Calculated properties

r2SCAN+U shifted to the HSE06 gap predicts that strontium vanadium oxide (Sr₂V₃O₈) (C2/m) has a refractive index in the long-wavelength limit of 2.09, a clamped-ion dielectric permittivity ε(∞) of 4.39, a 589 nm refractive index of 2.18, a long-wavelength refractive-index anisotropy of 0.333, a birefringence value (Δn) at λ = 589 nm of 0.405 and a reciprocal dispersive power of 13. r2SCAN shifted to the HSE06 gap predicts that Cu(IO3)2 (P21) has a refractive index in the long-wavelength limit of 1.99, a clamped-ion dielectric permittivity ε(∞) of 3.97, a 589 nm refractive index of 2.04, a long-wavelength refractive-index anisotropy of 0.208, a birefringence value (Δn) at λ = 589 nm of 0.229 and a reciprocal dispersive power of 27. When Cu(IO3)2 (P21) is measured, the refractive index is 1.94 (α, single crystal, at 589 nm, middle principal value). r2SCAN+rVV10 shifted to the HSE06 gap predicts that sodium thallium bismuth selenide (Na₂TlBiSe₄) (P2/m) has a refractive index in the long-wavelength limit of 3.19, a clamped-ion dielectric permittivity ε(∞) of 10.2, a 589 nm refractive index of 3.25, a long-wavelength refractive-index anisotropy of 0.278, a birefringence value (Δn) at λ = 589 nm of 0.221 and a photon energy at which the direct absorption coefficient reaches 1 μm⁻¹ of 1.29 eV. r2SCAN+rVV10 shifted to the HSE06 gap predicts that C₁₃H₁₄N₂O₆ (P1) has a refractive index in the long-wavelength limit of 1.85, a clamped-ion dielectric permittivity ε(∞) of 3.43, a 589 nm refractive index of 2.17, a long-wavelength refractive-index anisotropy of 0.640, a birefringence value (Δn) at λ = 589 nm of 1.269 and a photon energy at which the direct absorption coefficient reaches 1 μm⁻¹ of 2.40 eV. r2SCAN shifted to the HSE06 gap predicts that Na3LiZnRuO6 (C2) has a refractive index in the long-wavelength limit of 4.17, a clamped-ion dielectric permittivity ε(∞) of 17.4, a 589 nm refractive index of 1.95, a long-wavelength refractive-index anisotropy of 3.466, a birefringence value (Δn) at λ = 589 nm of 0.716 and a photon energy at which the direct absorption coefficient reaches 1 μm⁻¹ of 0.63 eV. r2SCAN shifted to the HSE06 gap predicts that Ca₂SeS (P4/nmm) has a refractive index in the long-wavelength limit of 2.19, a clamped-ion dielectric permittivity ε(∞) of 4.78, a 589 nm refractive index of 2.28, a long-wavelength refractive-index anisotropy of 0.001, a birefringence value (Δn) at λ = 589 nm of 0.002 and a reciprocal dispersive power of 17. r2SCAN+rVV10 shifted to the HSE06 gap predicts that BaEuSiS₄ (P2₁/m) has a refractive index in the long-wavelength limit of 2.16, a clamped-ion dielectric permittivity ε(∞) of 4.66, a 589 nm refractive index of 2.27, a long-wavelength refractive-index anisotropy of 0.066, a birefringence value (Δn) at λ = 589 nm of 0.094 and a photon energy at which the direct absorption coefficient reaches 1 μm⁻¹ of 2.33 eV. r2SCAN+U+rVV10 shifted to the HSE06 gap predicts that rubidium lead cobalt chloride (RbPbCoCl₅) (C2/c) has a refractive index in the long-wavelength limit of 1.77, a clamped-ion dielectric permittivity ε(∞) of 3.13, a 589 nm refractive index of 1.81, a long-wavelength refractive-index anisotropy of 0.032, a birefringence value (Δn) at λ = 589 nm of 0.034 and a reciprocal dispersive power of 26.